We ran r2SCAN on orthorhombic HfMn₄Ge₆ (hafnium manganese germanide) [Fmm2, No. 42] and found that its E_f is 0.00 eV atom⁻¹. We ran r2SCAN on trigonal CaYIrO₆ (calcium yttrium iridium oxide) [P3̄1c, No. 163] and found that its E_f is -2.07 eV atom⁻¹. When rhombohedral Y₆TaO₁₂ (yttrium tantalum oxide) [R3̄, No. 148] is calculated with r2SCAN (remark: doubtful: it includes the strain energy of another functional's geometry), the E_f is -3.71 eV atom⁻¹. As measured, LiBO2 (P21/c) has a formation enthalpy of -246 kcal/mol, or -2.667 eV/atom (polycrystal, 298 K, solution calorimetry). When tetragonal LiBO₂ [I4̄2d, No. 122] is calculated with r2SCAN+D3(BJ)-ATM, the E_f is -2.60 eV atom⁻¹.